Simulation summary

As1 Nb3 Sb3 Ta1 (Pmm2, #25) by OFR2 → unit cell volume (8 atoms) 160.3 Å³
Br6 Pb1 Sb1 Tl1 (P312, #149) by r2SCAN → unit cell volume 348.5 Å³, number of formula units Z 1, volume per atom 38.72 Å³
HfTiSe3Te (P21/m) by rev-vdW-DF2 → unit cell volume (12 atoms) 292.2 Å³
As2 Rh2 Sr1 (I4/mmm, #139) by PBEsol → unit cell volume 192.7 Å³, number of atoms in the cell 10
Ba1 O6 Te1 V1 (P-31c, #163) by r2SCAN → unit cell volume (Z = 2) 268.2 Å³
Se2 Sn1 Y3 (C2/c, #15) by r2SCAN → unit cell volume 628.6 Å³, number of atoms in the cell 24
Sc4Li4Te7Se (R3m) by PET-OMAD-S (machine-learned potential) → unit cell volume (hexagonal axes, 48 atoms) 1215 Å³, volume per atom 25.32 Å³
Ge2 Nb1 Ni3 (P63/mmc, #194) by PBEsol → unit cell volume (Z = 2) 152.5 Å³
Cu2Mn2O5 (C2/m) by r2SCAN → unit cell volume (Z = 4) 483.5 Å³
V5Si3 (I4/mcm) by rVV10 → unit cell volume 420.2 Å³, number of formula units Z 4, volume per atom 13.13 Å³
C2 Cr2 Ru1 Ti1 (P63/mmc, #194) by PET-OMat-S (machine-learned potential) → unit cell volume (Z = 2) 127.0 Å³
Cl8 Ga2 Ra1 (P422, #89) by optB86b-vdW → unit cell volume 359.6 Å³, number of formula units Z 1
Ag4 Mg8 Pd2 Si1 Sn1 (C2/m, #12) by PBEsol → unit cell volume (32 atoms) 565.6 Å³
double perovskite Sr2NiOsO6 (I4/m, #87) by PBE+U → unit cell volume 251.2 Å³, number of atoms in the cell 20
Mg1 O4 Si1 Zn1 (Imma, #74) by rigid-ion Morse (force field) → unit cell volume (Z = 4) 266.8 Å³, volume per atom 9.527 Å³
B2 MgAg (Pm-3m) by LDA → unit cell volume 34.02 Å³, number of atoms in the cell 2
Ba2TiNbO6 (P4/mmm) by PBEsol → unit cell volume 131.5 Å³, number of formula units Z 1, volume per atom 13.15 Å³
C2N4O4S3 (C2/c) by r2SCAN+D3(BJ) → unit cell volume (Z = 4) 775.3 Å³, volume per atom 14.91 Å³
Sc1 Si4 Sr1 (I-4m2, #119) by PBEsol → unit cell volume 235.3 Å³, number of atoms in the cell 12
PbCdSn2Se4 (C2/m) by MS-PBEl → unit cell volume 433.0 Å³, number of formula units Z 2, volume per atom 27.06 Å³
Tb2Rh3In (R-3m) by r2SCAN → unit cell volume (hexagonal axes) 343.1 Å³, number of formula units Z 3
Ga1 Ra2 S5 Sb1 (Pnma, #62) by r2SCAN+rVV10 → unit cell volume 1023 Å³, number of formula units Z 4, volume per atom 28.42 Å³
Cl5 Ta1 (C2/m, #12) by BLYP (remark: it relaxed far from the starting structure) → unit cell volume (Z = 12) 9411 Å³, volume per atom 130.7 Å³
C1 N3 Zr4 (Cmmm, #65) by PBEsol → unit cell volume 191.6 Å³, number of atoms in the cell 16
Cd1 N1 Sc1 Y2 (P4/mmm, #123) by r2SCAN+D3(BJ)-ATM → unit cell volume (Z = 1) 103.3 Å³
Cd1 O2 Rb2 (Pbcn, #60) by r2SCAN+rVV10 → unit cell volume 414.4 Å³, number of atoms in the cell 20
Cd3 Mg2 O5 (R3m, #160) by MACE-MPA-0 (machine-learned potential) → unit cell volume (hexagonal axes, 30 atoms) 451.6 Å³
Rb3K2LiSb2 (R-3m) by HSE06 → unit cell volume (hexagonal axes, 24 atoms) 961.9 Å³
Ba2 Pt1 (R-3m, #166) by PBEsol → unit cell volume (hexagonal axes) 382.6 Å³, number of formula units Z 3, volume per atom 42.51 Å³
Ag1 As1 Se3 (I4/mmm, #139) by r2SCAN+rVV10 → unit cell volume 472.0 Å³, number of formula units Z 4
V1 W1 (Cmmm, #65) by HISS → unit cell volume 57.73 Å³, number of formula units Z 2, volume per atom 14.43 Å³
Ag1 Cu4 Ni2 Pt1 (Pmm2, #25) by optPBE-vdW → unit cell volume 104.6 Å³, number of formula units Z 1